DFT results

Crystal  Symmetry  Theory  Result
Rh-Ni-Al compound RhNi3Al4  Im-3m  LDA  mean density of states in a window of roughly ±0.2 eV centred on E_F 0.521 states/eV per atom
Y-Co-In compound YCoIn  C2/m  r2SCAN  mean density of states in a window of roughly ±0.2 eV centred on E_F 0.860 states/eV per atom; VRH shear modulus G 27.54 GPa; E_VRH 74.20 GPa; Poisson's ratio (Voigt–Reuss–Hill average) 0.347; aggregate compressional wave velocity V_P 4.077 km s⁻¹; transverse wave speed c_T in a polycrystalline solid 1.972 km s⁻¹